Computed values

Formula, Symmetry, Method, Remark, Average distance from Co to its 6 nearest neighbors [Å], Average distance from Mn to its 6 nearest neighbors [Å]
MnCoNi2Te8, C2/m, r2SCAN+rVV10, not the ground state, 2.557, 2.672